Simulation summary

formula & space group & theory & remark & result \\
\hline
orthorhombic Co1 Mn1 Sc1 & Imma, orthorhombic & r2SCAN meta-GGA & - & cell volume V 180.4 Å³; number of formula units Z 4 \\
InGaF6 & R-3 & r2SCAN+U & - & unit cell volume (hexagonal axes, 24 atoms) 311.5 Å³; volume per atom 12.98 Å³ \\
rhombohedral Bi1 I6 In1 Na2 & R3, rhombohedral & HSE06 hybrid DFT & - & cell volume (hexagonal axes) 1282 Å³; number of atoms in the cell 30 \\
rhombohedral Cu1 Rb5 Sb2 & R-3m, rhombohedral & AM05 & - & unit cell volume (hexagonal axes) 952.4 Å³; number of formula units Z 3 \\
Ir2PdZn3 & P4/mmm & PET-MAD-S 1.6 (machine-learned potential) & - & unit-cell volume (6 atoms) 81.86 Å³; volume per atom 13.64 Å³ \\
tetragonal Cu1 Mn2 S4 Sc1 & P4/mmm, tetragonal & SCAN & doubtful & volume of the unit cell 143.4 Å³; number of formula units Z 1 \\
orthorhombic Ge1 O8 Si1 Zr2 & Imm2, orthorhombic & SevenNet-l3i5 (machine-learned potential) & - & volume of the unit cell 266.5 Å³; number of atoms in the cell 24 \\
hexagonal Ba1 Ga3 & P6$_{3}$/mmc, hexagonal & PET-OMat-S (machine-learned potential) & - & unit cell volume 215.0 Å³; number of formula units Z 2 \\
Sr2Li2HfSe5 & C2/m & HSE06 hybrid DFT & - & volume of the unit cell (Z = 2) 489.9 Å³ \\
tetragonal Ba1 N2 Ti1 & P4/nmm, tetragonal & r2SCAN meta-GGA & - & unit cell volume 127.7 Å³; number of formula units Z 2 \\
rock-salt BN & - & r2SCAN meta-GGA & - & unit-cell volume (8 atoms) 42.62 Å³ \\
tetragonal Ca1 Ga1 Ge1 Rh2 & I4mm, tetragonal & SG4 & - & unit-cell volume (10 atoms) 176.8 Å³; volume per atom 17.68 Å³ \\
orthorhombic Mo1 Pt2 Ti1 & Pmmn, orthorhombic & r2SCAN meta-GGA & - & unit cell volume 122.2 Å³; number of atoms in the cell 8; volume per atom 15.28 Å³ \\
tetragonal Al1 Ba2 O6 Ta1 & P4/mmm, tetragonal & DFT (PBE) & - & unit cell volume (Z = 1) 131.5 Å³ \\
NaBaBO3 & C2/m & DFT (PBE) & - & cell volume V 334.3 Å³; number of atoms in the cell 24 \\
monoclinic NbTe$_{2}$ & C2/m, monoclinic & optB86b-vdW & - & unit cell volume 471.2 Å³; number of formula units Z 6 \\
rhombohedral Al1 Fe8 Ti3 & R3m, rhombohedral & r2SCAN meta-GGA & - & volume of the unit cell (hexagonal axes) 470.9 Å³; number of formula units Z 3; volume per atom 13.08 Å³ \\
orthorhombic Cd1 Cs2 Se4 Zr1 & Fddd, orthorhombic & r2SCAN meta-GGA & - & unit-cell volume (Z = 8) 2435 Å³; volume per atom 38.04 Å³ \\
tetragonal Al1 Mo1 Rh6 & P4/mmm, tetragonal & r2SCAN meta-GGA & - & cell volume V 110.6 Å³; number of atoms in the cell 8; volume per atom 13.83 Å³ \\
cubic Al4 N3 P1 & P-43m, cubic & PET-OMAD-S (machine-learned potential) & - & unit-cell volume (Z = 1) 101.2 Å³ \\
Sm2Bi4O9 & P2 & HSE06 hybrid DFT & - & volume of the conventional unit cell (15 atoms) 262.8 Å³ \\
orthorhombic Au3 Eu1 & Cmcm, orthorhombic & r2SCAN meta-GGA & - & unit cell volume 352.0 Å³; number of formula units Z 4 \\
rhombohedral Ca2 La2 O2 S3 & R-3m, rhombohedral & r2SCAN+rVV10 & - & unit cell volume (hexagonal axes) 569.4 Å³; number of atoms in the cell 27; volume per atom 21.09 Å³ \\
trigonal Hf2 S2 Se4 Sn1 & P3m1, trigonal & r2SCAN+rVV10 & - & unit cell volume 220.7 Å³; number of formula units Z 1 \\